Computed values

Compound  Symmetry  Theory  Result
tetragonal Rb<sub>2</sub>NaVOF<sub>5</sub>  #107  r2SCAN+U  distance to the convex hull 0.0 meV/atom; theoretical density 3.96 g cm⁻³
Mg2Hg2OF6  Fd-3m  r2SCAN  distance to the convex hull 0.0 meV/atom; E<sub>coh</sub> 3.79 eV atom⁻¹; theoretical density 7.03 g cm⁻³; formation energy per atom including spin-orbit coupling -2.644 eV atom⁻¹
monoclinic KNaHgSe<sub>2</sub>  #13  r2SCAN+rVV10  distance to the convex hull 15 meV/atom; E<sub>coh</sub> 2.57 eV atom⁻¹; theoretical density 4.53 g cm⁻³; formation energy per atom including spin-orbit coupling -0.934 eV atom⁻¹
orthorhombic SrAg<sub>2</sub>F<sub>6</sub>  #63  r2SCAN  distance to the convex hull 102 meV/atom; E<sub>coh</sub> 3.63 eV atom⁻¹; theoretical density 4.82 g cm⁻³